{"formula": "La5Ir4Sn10", "sg": "P4/mbm", "case": "(110) surface, ending in half a plane of La over 2 Sn", "xc": "r2SCAN", "azimuthally averaged tensile surface stress [N/m]": 1.1}
{"formula": "Rh3Ga5", "sg": "P-1", "case": "(01-1) surface, ending in half a plane of Ga over 2 Ga and Rh", "xc": "r2SCAN", "azimuthally averaged tensile surface stress [N/m]": 2.2}
{"formula": "rock-salt CeN", "case": "(111) surface plane, terminated by a half-occupied layer of Ce over N", "xc": "r2SCAN", "azimuthally averaged tensile surface stress [N/m]": -0.5}
{"formula": "pyrite-type ZnSe2", "case": "(100) surface plane, terminated by Se over Zn", "xc": "r2SCAN", "azimuthally averaged tensile surface stress [N/m]": 1.4}
{"formula": "B20 MnSi", "sg": "P2_13, cubic", "case": "(110) surface plane, terminated by Si over MnSi", "xc": "r2SCAN", "azimuthally averaged tensile surface stress [N/m]": 1.3}
{"formula": "InHg2AgSe4", "sg": "I-42m, tetragonal", "case": "(001) surface plane, terminated by a half-occupied layer of Hg over 2 Se", "xc": "r2SCAN+rVV10", "azimuthally averaged tensile surface stress [N/m]": 0.3}
{"formula": "LaMnSiN", "sg": "P4/nmm", "case": "(101) surface, ending in La over Mn", "xc": "r2SCAN", "azimuthally averaged tensile surface stress [N/m]": 0.3}
{"formula": "HfCa2S4", "sg": "Cmmm, orthorhombic", "case": "(110) surface plane, terminated by a half-occupied layer of Ca over S", "xc": "r2SCAN", "azimuthally averaged tensile surface stress [N/m]": -0.1}
{"formula": "AgCdGaTe3", "sg": "Cm", "case": "(010) surface, ending in AgCdGaTe3 over AgCdGaTe3", "xc": "r2SCAN+rVV10", "azimuthally averaged tensile surface stress [N/m]": 0.5}
{"formula": "Ir2Sm5", "sg": "C2/c, monoclinic", "case": "(001) surface plane, terminated by SmIr over Sm", "xc": "r2SCAN", "azimuthally averaged tensile surface stress [N/m]": 0.8}
{"formula": "Ga3Ru2La2", "sg": "P-1, triclinic", "case": "(001) surface plane, terminated by Ga over La", "xc": "r2SCAN", "azimuthally averaged tensile surface stress [N/m]": -0.5}
{"formula": "Ba2Sc2O5", "sg": "Pbam", "case": "(110) surface, ending in O over BaSc", "xc": "r2SCAN", "azimuthally averaged tensile surface stress [N/m]": 0.7}